At the r²SCAN level, CaMg2WN4 in Pmn21 shows a max. k_t² of 9.2 %, a maximum longitudinal piezoelectric strain coefficient of 15.0 pC/N, a highest longitudinal piezoelectric stress constant of 1.18 C/m2, a maximum effective transverse piezoelectric coefficient e31,f of 1.35 C/m2, a g33,max of 127.7 mV m/N and a highest thin-film figure of merit for energy harvesting (e31,f²/ε) of 17.6 GPa.